DFT results

| crystal | symmetry | case | theory | result |
|---|---|---|---|---|
| monoclinic Sn<sub>4</sub>AsSe<sub>6</sub> | Cc | - | r2SCAN+rVV10 | PDOS(E<sub>F</sub>) of tin 5s orbitals per eV per atom of Sn 0.26; PDOS(E<sub>F</sub>) of tin 5p orbitals per eV per atom of Sn 0.14; PDOS(E<sub>F</sub>) of arsenic 4s orbitals per eV per atom of As 0.034; PDOS(E<sub>F</sub>) of arsenic 4p orbitals per eV per atom of As 0.066; PDOS(E<sub>F</sub>) of selenium 4p orbitals per eV per atom of Se 0.42 |
| monoclinic KCoScCl<sub>6</sub> | C2 | - | r2SCAN+U+rVV10 shifted to the HSE06 gap | index of refraction along c at a wavelength of 589 nm 1.75; refractive index at 589 nm in a direction 5° from the a axis 1.78; index of refraction at 589 nm for light polarized almost perpendicular to the ac-plane 1.78 |
| tetragonal PtSiGe | P4/mmm | 2 + 2 superlattice | PET-OMAD-S (machine-learned potential) | atomic volume 16.9 Å3/atom |
| Ruddlesden-Popper NaYTiO<sub>4</sub> | Pbcm | holes | r2SCAN + spin-orbit coupling | Seebeck coefficient α for a doping density of 1e+18/cm³ at room temperature 564 μV K⁻¹; Seebeck coefficient α for a doping density of 1e+19/cm³ at room temperature 367 μV K⁻¹; Seebeck coefficient α for a doping density of 1e+20/cm³ at room temperature 177 μV K⁻¹; Seebeck coefficient α for a doping density of 1e+21/cm³ at room temperature 93 μV K⁻¹ |